| formula | symmetry | theory | result |
|---|---|---|---|
| Sm3MnAlS7 | P63 | DFT-r2SCAN | d_NN(Al–S) 2.23 Å; d_NN(Mn–S) 2.52 Å; d_NN(Sm–S) 2.80 Å |
| PrRhIn | P-62m | DFT-r2SCAN | d_NN(Rh–In) 2.78 Å; d_NN(Pr–Rh) 3.07 Å |
| BiRuO5 | P1 | r2SCAN+rVV10 | d_NN(Ru–O) 1.75 Å; d_NN(Bi–O) 2.11 Å |
| TlCdFeF6 | P-31c | r2SCAN+U | d_NN(Fe–F) 1.95 Å; d_NN(Cd–F) 2.24 Å; d_NN(Tl–F) 2.79 Å |
| Zr3Ir | I-42m | DFT-r2SCAN | d_NN(Zr–Ir) 2.73 Å |
| HfZrPd2Au2In2 | P-4m2 | DFT-r2SCAN | d_NN(Hf–Pd) 2.85 Å; d_NN(Pd–In) 2.85 Å; d_NN(Au–In) 2.87 Å; d_NN(Hf–Au) 2.87 Å; d_NN(Zr–Au) 2.90 Å |
| V13Mn3 | Amm2 | DFT-r2SCAN | d_NN(V–Mn) 2.53 Å |
| NbPd12Au3 | P4/mmm | DFT-r2SCAN | d_NN(Nb–Pd) 2.73 Å; shortest Pd–Pd distance 2.73 Å; d_NN(Pd–Au) 2.80 Å |
| CaMg2Cu4 | I4/mmm | DFT-r2SCAN | shortest Cu–Cu distance 2.43 Å; shortest Mg–Mg distance 2.70 Å; d_NN(Ca–Cu) 2.95 Å |
| Tl3Pu2VS6 | C2/m | DFT-r2SCAN | d_NN(V–S) 2.51 Å; d_NN(Pu–S) 2.76 Å; d_NN(Tl–S) 3.16 Å |
| Mg5PdGa4 | P4/mmm | DFT-r2SCAN | d_NN(Mg–Pd) 2.74 Å; d_NN(Mg–Ga) 2.86 Å |
| CaZnNiF6 | P42nm | r2SCAN+U | d_NN(Ni–F) 2.02 Å; d_NN(Zn–F) 2.03 Å; d_NN(Ca–F) 2.21 Å |
| TiMoB2 | Amm2 | DFT-r2SCAN | shortest B–B distance 1.83 Å; d_NN(Mo–B) 2.32 Å; d_NN(Ti–B) 2.33 Å |
| C16H11FeNO5S2 | P-1 | r2SCAN+rVV10 | d_NN(H–C) 1.08 Å; d_NN(C–O) 1.14 Å; d_NN(N–C) 1.33 Å; shortest C–C distance 1.36 Å; d_NN(C–S) 1.74 Å; d_NN(Fe–C) 1.77 Å |
| La6In5Ge | Cmmm | DFT-r2SCAN | d_NN(La–Ge) 3.31 Å; d_NN(La–In) 3.34 Å |
| Ti2MnFeIr2Al2 | P-4m2 | DFT-r2SCAN | d_NN(Ti–Fe) 2.58 Å; d_NN(Ti–Ir) 2.58 Å; d_NN(Fe–Al) 2.60 Å; d_NN(Ir–Al) 2.60 Å; d_NN(Mn–Al) 2.65 Å |